First-principles data

* AgCrS2 (R3m): r2SCAN+rVV10 total magnetic moment 0.00 μB per formula unit
* VSn3S7Se (P3m1): DFT-LDA (remark: another spin order may be lower) net moment per formula unit 1.04 μB
* Nb2Co7 (C2/m): MGGAC (remark: another spin order may be lower) magnetic moment per formula unit 9.80 μB
* Co3Mn5O9 (P21): r2SCAN+U total magnetic moment 6.00 μB per formula unit
* K3CuFeO4 (Cmcm): PBE+U (remark: another spin order may be lower) net moment 4.00 μB/formula unit
* TiMn2Co4Si (P4/mmm): r²SCAN net magnetic moment 10.03 μB per formula unit
* BaZn(CO3)2 (R-3): r2SCAN+rVV10 magnetic moment per formula unit 0.00 μB
* Gd2Os3Al (P63/mmc): r²SCAN total magnetic moment 12.74 μB/formula unit
* YBiAsCl3 (P-3): r2SCAN+rVV10 total magnetic moment per formula unit 0.00 μB
* PuF3 (P63/mmc): PBEsol+U+D3(BJ)-ATM magnetic moment per formula unit 5.0 μB
* Rb3Ac2AuS4 (P21/m): r²SCAN total magnetic moment 0.00 μB per formula unit
* MgBe2Cl6 (Pna21): HSE net magnetic moment per f.u. 0.00 Bohr magnetons
* MnCoPd6 (P4/mmm): GGA-PBEsol magnetic moment 7.56 μB/formula unit
* Li6Ag2Sn (R-3m): r2SCAN+rVV10 magnetic moment 0.00 μB per formula unit
* Heusler NbCo2Al (Fm-3m): DFT-LDA total magnetic moment 1.63 μB per formula unit
* MgGa2S4 (I-4): r2SCAN+rVV10 net moment 0.00 μB/formula unit
* K3EuV2O8 (P21/m): r²SCAN (remark: the magnetic order is undecided) net magnetic moment per f.u. 6.00 Bohr magnetons
* MnCoPd3Fe3 (P-4m2): GGA-PBEsol (remark: another spin order may be lower) net moment 14.62 μB/formula unit
* Ca3Zr2O7 (Cmcm): r2SCAN+rVV10 total spin moment per formula unit 0.00 μB
* BaSrRhNiO6 (F-43m): PBEsol+SOC (remark: doubtful: the run may have ended in a false, metastable or unconverged electronic or spin state) magnetic moment per formula unit 0.1 μB
* MnS2 (R-3m): HSE (remark: other calculations of this phase find no net moment) magnetic moment 3.0 μB/formula unit
* Cd5(SH)2S3Br2 (P21/m): HSE06+D3 magnetic moment per formula unit 0.00 μB
* cryolite-type Na3YCl6: r²SCAN total spin moment 0.00 μB per formula unit
* PbBiO2Cl (P4/mmm): r2SCAN+rVV10 net magnetic moment per f.u. 0.00 Bohr magnetons